Computed values

compound; space group; theory; remark; result
triclinic C3 Mo2 Ti2; No. 2; hybrid DFT (HSE06); -; "unit cell volume 78.68 Å³; number of formula units Z 1"
cubic ReO3; No. 221; AM05; -; unit-cell volume (Z = 1) 52.55 Å³
tetragonal Ge2 Mn2 U1; No. 139; DFT (r2SCAN); doubtful; volume of the unit cell (10 atoms) 186.7 Å³
trigonal Cl6 Co1 Mn1 Tl2; No. 164; DFT (PBE); -; "conventional cell volume 263.1 Å³; number of formula units Z 1"
L12 TaCo3; Pm-3m; EAM (force field); -; "unit cell volume (Z = 1) 49.33 Å³; volume per atom 12.33 Å³"
hexagonal N4 Sc2 W1; No. 187; DFT (r2SCAN); -; "volume of the unit cell (7 atoms) 74.83 Å³; volume per atom 10.69 Å³"
orthorhombic Al1 F4 Tl1; No. 63; DFT (r2SCAN); -; volume of the conventional unit cell (24 atoms) 355.9 Å³
monoclinic Ca3 P4 Y2; No. 15; DFT (r2SCAN); -; "unit cell volume (Z = 4) 911.5 Å³; volume per atom 25.32 Å³"
rhombohedral Bi2Se3; -; SevenNet-l3i5+D3(BJ) (machine-learned potential); -; "unit cell volume (hexagonal axes, 15 atoms) 424.0 Å³; volume per atom 28.26 Å³"
tetragonal Mg1 Ta2 Ti1; No. 123; optB88-vdW; -; "cell volume 73.27 Å³; number of atoms in the cell 4; volume per atom 18.32 Å³"
InSnSiN3; P21; r²SCAN+rVV10; -; conventional cell volume (36 atoms) 514.1 Å³
Cu3PS4; I-42m; PET-OMAD-S (machine-learned potential); -; unit-cell volume (16 atoms) 267.9 Å³
trigonal O8 Pb1 Sr1 V2; No. 147; PET-OMat-S (machine-learned potential); -; "cell volume 202.9 Å³; number of formula units Z 1; volume per atom 16.91 Å³"
tetragonal Mn1 Ti1 W2; No. 129; DFT (PBEsol); -; unit cell volume (8 atoms) 114.4 Å³
tetragonal C1 Hf1 N1 Nb1; No. 123; rev-vdW-DF2; -; unit-cell volume (Z = 1) 45.39 Å³
monoclinic double perovskite Sr2ScNbO6; -; DFT (r2SCAN); -; "cell volume V 261.8 Å³; number of formula units Z 2"
Ruddlesden-Popper Sr2TiO4; I4/mmm; rVV10; -; unit-cell volume (14 atoms) 195.4 Å³
orthorhombic Eu1 O3 U1; No. 62; DFT (r2SCAN); -; "volume of the conventional unit cell (Z = 4) 315.4 Å³; volume per atom 15.77 Å³"
tetragonal Cu4 Fe1 Ni4; No. 139; DFT (PBEsol); -; "conventional cell volume 196.0 Å³; number of formula units Z 2"
MnFe2I8; C2/m; r²SCAN+U+rVV10; -; cell volume V (22 atoms) 837.3 Å³
trigonal S1 Se2 Te1 Zn4; No. 156; DFT (PBEsol); -; "unit cell volume 183.1 Å³; number of formula units Z 1"
orthorhombic La1 Rh2 Zn1; No. 63; DFT (r2SCAN); -; "unit cell volume 294.2 Å³; number of formula units Z 4"
Sr3PSb; Pmm2; DFT (PBEsol); -; "unit cell volume 199.7 Å³; number of formula units Z 1"
AuCu3-type ScIn3; No. 221; DFT (r2SCAN); -; "unit-cell volume (4 atoms) 90.41 Å³; volume per atom 22.60 Å³"
tetragonal O4 Si1 Ti1; No. 88; DFT (PBEsol); -; "unit cell volume 211.2 Å³; number of atoms in the cell 24; volume per atom 8.799 Å³"
hcp Al; -; MACE-MPA-0 (machine-learned potential); -; unit cell volume (2 atoms) 32.92 Å³
monoclinic Nb1 Se4 W1; No. 8; r²SCAN+rVV10; -; "cell volume V 255.8 Å³; number of formula units Z 2"
Y2RuPt3Si4; P-4m2; SevenNet-l3i5 (machine-learned potential); -; "volume of the conventional unit cell 171.9 Å³; number of atoms in the cell 10"
rhombohedral Bi1 O6 Pb2 Ta1; No. 148; MACE-MPA-0 (machine-learned potential); -; "cell volume (hexagonal axes) 468.6 Å³; number of formula units Z 3"
orthorhombic Ba1 In2 S2 Se2; No. 66; DFT (PBEsol); -; unit cell volume (28 atoms) 812.4 Å³
LiRh6P4; P-6m2; DFT (r2SCAN); -; cell volume V (11 atoms) 149.4 Å³
tetragonal Co2 Ga3 Ni1; No. 123; PET-OMat-S (machine-learned potential); -; volume of the conventional unit cell (Z = 1) 72.72 Å³